First-principles data

MACE-MPA-0 (machine-learned potential) predicts that Sc2CuGa2 (Amm2) has a bulk modulus of 80 GPa.
r²SCAN+rVV10 gives Ba2NiAs3 (Fmmm) a field gradient Vzz (Ni) of 5.06 ×10²¹ V/m², a field gradient's asymmetry (Ni) of 0.12, a quadrupole coupling size (Ni) of 19.8 MHz and a highest NQR line (Ni) of 9.93 MHz.
HSE gives SbSO (I4/mmm) (uniaxially strained by +2% along [110], zero transverse strain) an energy relative to the unstrained cell of 4.495 meV/atom and a uniaxial stress, positive in tension of 4.071 GPa.
LC-ωPBE gives ZnAlBiTe (R3m) a theoretical smallest direct gap of 5.146 eV.
r²SCAN predicts that BaPr2ZnO5 (I4/mcm) (at 300 K) has a lattice thermal conductivity (a) of 2.9 W/(m K), a lattice thermal conductivity (b) of 2.9 W/(m K) and a lattice thermal conductivity (c) of 3.1 W/(m K).
r²SCAN+rVV10 gives BaGaAlS4 (P4/nbm) (temp. 600 K) a median speed (heat carriers along the worst direction) of 1.6 km/s and a median lifetime (heat carriers along the worst direction) of 8.2 ps.
PET-OMat-S (machine-learned potential) predicts that Au2ZnGa2 (P-3m1) has a formation energy of -0.2 eV/atom.
r²SCAN predicts that Pt5ZnP (P4/mmm) has a plasma frequency of 4.31 eV, a rms Fermi velocity of 5.13 ×10⁵ m/s, a resistivity times mean free path of 15.0 ×10⁻¹⁶ Ω m², a lowest plasma frequency of 4.24 eV, a highest plasma frequency of 4.35 eV and a resistivity times mean free path along best axis of 14.8 ×10⁻¹⁶ Ω m².